{"compound": "Ga4GeAs3", "space_group": "P-43m", "system": "(111) facet", "method": "r2SCAN meta-GGA", "remark": "on the Ga side of (111), next to Ga", "energy of H2O's fragments side by side in r2SCAN [eV]": -1.31}